Computed values

We ran r2SCAN on ZrVO4F (C2/m) and found that its S_vib(50 K) is 8.4 J/(mol K), its S_vib(100 K) is 33.6 J/(mol K), its S_vib(200 K) is 89.6 J/(mol K), its S_vib(298 K) is 137.2 J/(mol K), its S_vib(600 K) is 239.4 J/(mol K) and its S_vib(1000 K) is 323.4 J/(mol K).

We ran r2SCAN on CdBeS2 (Pna21) and found that its S_vib(50 K) is 11.6 J/(mol K), its S_vib(100 K) is 32.0 J/(mol K), its S_vib(200 K) is 71.2 J/(mol K), its S_vib(298 K) is 102.0 J/(mol K), its S_vib(600 K) is 165.2 J/(mol K) and its S_vib(1000 K) is 214.8 J/(mol K).

When Rb2Li2GeO4 (P-1) is calculated with r2SCAN, harmonic, at constant volume, the r²SCAN-calculated harmonic lattice heat capacity Cv at 298 K is 175.5 J/(mol K).

When Ni12Al4C (P4/mmm) is calculated with r2SCAN, the ΔE_hull is 46 meV per atom, the cohesive energy of the solid is 4.93 eV atom⁻¹, the electronic DOS g(EF) is 0.60 per eV per atom, the bare Sommerfeld coefficient is 24.0 mJ/(mol K²) and the D_calc is 7.43 g/cc.

We ran r2SCAN+rVV10 on Ti2TaTe6 (C2/m) and found that its ΔE_hull is 11 meV per atom, its cohesive energy of the solid is 4.37 eV atom⁻¹, its electronic DOS g(EF) is 0.49 per eV per atom, its bare Sommerfeld coefficient is 10.44 mJ/(mol K²), its D_calc is 7.01 g/cc and its formation enthalpy with spin-orbit coupling is -0.681 eV atom⁻¹.

When La3Rh8Au (R-3m) is calculated with r2SCAN, the ΔE_hull is 0.0 meV per atom, the cohesive energy of the solid is 5.48 eV atom⁻¹, the electronic DOS g(EF) is 0.69 per eV per atom, the bare Sommerfeld coefficient is 19.7 mJ/(mol K²), the D_calc is 10.77 g/cc and the formation enthalpy with spin-orbit coupling is -0.589 eV atom⁻¹.

We ran r2SCAN+rVV10 on InSnSe (P-3m1) and found that its CV,m at 50 K is 33.9 J/(mol K), its CV,m at 100 K is 56.4 J/(mol K), its CV,m at 200 K is 69.3 J/(mol K), its CV,m at 298 K is 72.3 J/(mol K), its CV,m at 600 K is 74.1 J/(mol K) and its CV,m at 1000 K is 74.7 J/(mol K).

We ran r2SCAN+rVV10 on Ba2FeSbS5 (Pnma) and found that its S_vib(50 K) is 42.3 J/(mol K), its S_vib(100 K) is 117.0 J/(mol K), its S_vib(200 K) is 234.9 J/(mol K), its S_vib(298 K) is 315.0 J/(mol K), its S_vib(600 K) is 465.3 J/(mol K) and its S_vib(1000 K) is 578.7 J/(mol K).